{"compound": "Fr4K2IBr5", "space_group": "Cm", "method": "HSE06", "remark": "doubtful: it includes the strain energy of another functional's geometry", "energy relative to the composition-weighted average of Fr2KI3 and Fr2KBr3 in their P-3m1 forms [meV/atom]": 2.836}